When Be on the Si site in As1 Be1 P1 Si1 (Cc) (under the most favorable growth conditions for the defect) is calculated with r2SCAN with HSE06 band edges (remark: further charges may be stable), the formation energy at the VBM for charge state 0 is 1.63 eV, the formation energy at the VBM for charge state -1 is 1.89 eV and the formation energy at the VBM for charge state -2 is 2.47 eV. When Si-site P in Cu2 Mg1 S3 Se1 Si1 (Cm) (under the most favorable growth conditions for the defect) is calculated with r2SCAN with HSE06 band edges, the formation energy at the VBM for charge state +1 is 0.62 eV, the formation energy at the VBM for charge state 0 is 2.19 eV, the formation energy at the VBM for charge state -1 is 3.88 eV, the formation energy at the VBM for charge state -2 is 6.30 eV and the formation energy at the VBM for charge state -3 is 8.95 eV. We ran r2SCAN+rVV10 with HSE06 band edges on Sn on In's site in chalcopyrite InAlAs2 (I-42d) (in the growth that favours it most) (remark: further charges may be stable) and found that its formation energy at the VBM for charge state +1 is -0.67 eV and its formation energy at the VBM for charge state -1 is 2.87 eV. We ran r2SCAN+rVV10 with HSE06 band edges on Sr on the In site in In2 P4 Sr3 (Pnnm) (under the most favorable growth conditions for the defect) and found that its formation energy at the VBM for charge state 0 is 2.01 eV and its formation energy at the VBM for charge state -1 is 2.03 eV. We ran r2SCAN with HSE06 band edges on S on Te's site in Cu2HgSiTe2S2 (C2) (in the growth that favours it most) and found that its formation energy at the VBM for charge state 0 is 0.30 eV, its formation energy at the VBM for charge state -1 is 1.77 eV and its formation energy at the VBM for charge state -2 is 3.32 eV. We ran r2SCAN with HSE06 band edges on a Cu monovacancy in As1 Cu1 Ge1 S1 (R3m) (under the most favorable growth conditions for the defect) and found that its formation energy at the VBM for charge state 0 is 0.69 eV and its formation energy at the VBM for charge state -1 is 0.77 eV. We ran r2SCAN with HSE06 band edges on Cl on O's site in Bi2SiO5 (Cmc21) (site 8b at 0.25 0.49 0.22, in the growth that favours it most) (remark: further charges may be stable) and found that its formation energy at the VBM for charge state +1 is 0.27 eV and its formation energy at the VBM for charge state 0 is 4.09 eV. We ran r2SCAN+rVV10 with HSE06 band edges on S-site N in Ba2 Hf1 S2 Se2 (I4/mmm) (under the most favorable growth conditions for the defect) (remark: further charges may be stable) and found that its formation energy at the VBM for charge state +3 is 2.56 eV, its formation energy at the VBM for charge state +2 is 1.96 eV, its formation energy at the VBM for charge state +1 is 2.37 eV, its formation energy at the VBM for charge state 0 is 1.90 eV and its formation energy at the VBM for charge state -1 is 2.51 eV.